First-principles data

amorphous germanium-silicon-antimony-selenium (20 at.% Ge, 16 at.% Si, 7 at.% Sb and 57 at.% Se); r2SCAN+rVV10 (remark: a learned potential made the glass); harmonic vibrational heat capacity per unit mass at 100 K 0.220 J/(g K); harmonic vibrational heat capacity per unit mass at 150 K 0.267 J/(g K); harmonic vibrational heat capacity per unit mass at 200 K 0.293 J/(g K); harmonic vibrational heat capacity per unit mass at 250 K 0.308 J/(g K); harmonic vibrational heat capacity per unit mass at room temperature 0.318 J/(g K); harmonic vibrational heat capacity per unit mass at 400 K 0.328 J/(g K)
amorphous Hf20.2Zr9.9Al4.9Ba3O44.6N17.3; r2SCAN+rVV10 (remark: a learned potential made the glass); harmonic vibrational heat capacity per unit mass at 100 K 0.132 J/(g K); harmonic vibrational heat capacity per unit mass at 150 K 0.195 J/(g K); harmonic vibrational heat capacity per unit mass at 200 K 0.246 J/(g K); harmonic vibrational heat capacity per unit mass at 250 K 0.284 J/(g K); harmonic vibrational heat capacity per unit mass at room temperature 0.312 J/(g K); harmonic vibrational heat capacity per unit mass at 400 K 0.348 J/(g K)
amorphous Zn-In-Al-O (cation ratio Zn:In:Al = 49:39:12); r2SCAN+rVV10 (remark: a learned potential made the glass); harmonic vibrational heat capacity per unit mass at 500 K 0.508 J/(g K); harmonic vibrational heat capacity per unit mass at 600 K 0.523 J/(g K)
amorphous W-doped HfO2 (17 cation % W); r2SCAN+rVV10 (remark: a learned potential made the glass); harmonic vibrational heat capacity per unit mass at 100 K 0.121 J/(g K); harmonic vibrational heat capacity per unit mass at 150 K 0.177 J/(g K); harmonic vibrational heat capacity per unit mass at 200 K 0.220 J/(g K); harmonic vibrational heat capacity per unit mass at 250 K 0.253 J/(g K); harmonic vibrational heat capacity per unit mass at room temperature 0.277 J/(g K); harmonic vibrational heat capacity per unit mass at 400 K 0.309 J/(g K)
amorphous Si-Zn-Ti-O (cation ratio Si:Zn:Ti = 64:24:12); r2SCAN+rVV10 (remark: a learned potential made the glass); harmonic vibrational heat capacity per unit mass at 100 K 0.262 J/(g K); harmonic vibrational heat capacity per unit mass at 150 K 0.392 J/(g K); harmonic vibrational heat capacity per unit mass at 200 K 0.498 J/(g K); harmonic vibrational heat capacity per unit mass at 250 K 0.584 J/(g K); harmonic vibrational heat capacity per unit mass at room temperature 0.655 J/(g K); harmonic vibrational heat capacity per unit mass at 400 K 0.760 J/(g K)
amorphous Hf33.7Al2.9O46.2N17.1; r2SCAN+rVV10 (remark: a learned potential made the glass); harmonic vibrational heat capacity per unit mass at 500 K 0.313 J/(g K); harmonic vibrational heat capacity per unit mass at 600 K 0.324 J/(g K)
amorphous Hf-Al-O (cation ratio Hf:Al = 56:44); r2SCAN+rVV10 (remark: a learned potential made the glass); harmonic vibrational heat capacity per unit mass at 100 K 0.130 J/(g K); harmonic vibrational heat capacity per unit mass at 150 K 0.203 J/(g K); harmonic vibrational heat capacity per unit mass at 200 K 0.266 J/(g K); harmonic vibrational heat capacity per unit mass at 250 K 0.315 J/(g K); harmonic vibrational heat capacity per unit mass at room temperature 0.352 J/(g K); harmonic vibrational heat capacity per unit mass at 400 K 0.401 J/(g K)
amorphous Zn-Ge-In-O (cation ratio Zn:Ge:In = 67:25:8); r2SCAN+rVV10 (remark: a learned potential made the glass); harmonic vibrational heat capacity per unit mass at 100 K 0.227 J/(g K); harmonic vibrational heat capacity per unit mass at 150 K 0.320 J/(g K); harmonic vibrational heat capacity per unit mass at 200 K 0.390 J/(g K); harmonic vibrational heat capacity per unit mass at 250 K 0.442 J/(g K); harmonic vibrational heat capacity per unit mass at room temperature 0.480 J/(g K); harmonic vibrational heat capacity per unit mass at 400 K 0.530 J/(g K)
amorphous silicon-nitrogen-oxygen-hydrogen (70 at.% Si, 13 at.% N, 9 at.% O and 8 at.% H, density 2.172 g/cm³); r2SCAN+rVV10 (remark: a learned potential made the glass); harmonic vibrational heat capacity per unit mass at 500 K 0.920 J/(g K); harmonic vibrational heat capacity per unit mass at 600 K 0.959 J/(g K)
amorphous germanium-tellurium-selenium (35 at.% Ge, 27 at.% Te and 38 at.% Se); r2SCAN+rVV10 (remark: a learned potential made the glass); harmonic vibrational heat capacity per unit mass at 500 K 0.273 J/(g K); harmonic vibrational heat capacity per unit mass at 600 K 0.274 J/(g K)
amorphous germanium-arsenic-antimony-selenium (21 at.% Ge, 19 at.% As, 22 at.% Sb and 38 at.% Se); r2SCAN+rVV10 (remark: a learned potential made the glass); harmonic vibrational heat capacity per unit mass at 100 K 0.207 J/(g K); harmonic vibrational heat capacity per unit mass at 150 K 0.244 J/(g K); harmonic vibrational heat capacity per unit mass at 200 K 0.262 J/(g K); harmonic vibrational heat capacity per unit mass at 250 K 0.271 J/(g K); harmonic vibrational heat capacity per unit mass at room temperature 0.276 J/(g K); harmonic vibrational heat capacity per unit mass at 400 K 0.282 J/(g K)
amorphous Si/Mg-doped In2O3 (8 cation % Si and 7 cation % Mg); r2SCAN+rVV10 (remark: a learned potential made the glass); harmonic vibrational heat capacity per unit mass at 100 K 0.171 J/(g K); harmonic vibrational heat capacity per unit mass at 150 K 0.249 J/(g K); harmonic vibrational heat capacity per unit mass at 200 K 0.309 J/(g K); harmonic vibrational heat capacity per unit mass at 250 K 0.353 J/(g K); harmonic vibrational heat capacity per unit mass at room temperature 0.385 J/(g K); harmonic vibrational heat capacity per unit mass at 400 K 0.425 J/(g K)
amorphous germanium-silicon-arsenic-tellurium (36 at.% Ge, 17 at.% Si, 16 at.% As and 31 at.% Te); r2SCAN+rVV10 (remark: a learned potential made the glass); harmonic vibrational heat capacity per unit mass at 500 K 0.295 J/(g K); harmonic vibrational heat capacity per unit mass at 600 K 0.297 J/(g K)
amorphous silicon-boron-oxygen (17 at.% Si, 74 at.% B and 9 at.% O, density 2.063 g/cm³); r2SCAN+rVV10 (remark: a learned potential made the glass); harmonic vibrational heat capacity per unit mass at 100 K 0.265 J/(g K); harmonic vibrational heat capacity per unit mass at 150 K 0.488 J/(g K); harmonic vibrational heat capacity per unit mass at 200 K 0.698 J/(g K); harmonic vibrational heat capacity per unit mass at 250 K 0.879 J/(g K); harmonic vibrational heat capacity per unit mass at room temperature 1.03 J/(g K); harmonic vibrational heat capacity per unit mass at 400 K 1.25 J/(g K)
amorphous Ta-Si-O (cation ratio Ta:Si = 60:40); r2SCAN+rVV10 (remark: a learned potential made the glass); harmonic vibrational heat capacity per unit mass at 100 K 0.147 J/(g K); harmonic vibrational heat capacity per unit mass at 150 K 0.219 J/(g K); harmonic vibrational heat capacity per unit mass at 200 K 0.276 J/(g K); harmonic vibrational heat capacity per unit mass at 250 K 0.322 J/(g K); harmonic vibrational heat capacity per unit mass at room temperature 0.358 J/(g K); harmonic vibrational heat capacity per unit mass at 400 K 0.409 J/(g K)
amorphous iron-cobalt-tantalum-boron (39 at.% Fe, 31 at.% Co, 10 at.% Ta and 20 at.% B); r2SCAN meta-GGA (remark: a learned potential made the glass); harmonic vibrational heat capacity per unit mass at 500 K 0.390 J/(g K); harmonic vibrational heat capacity per unit mass at 600 K 0.396 J/(g K)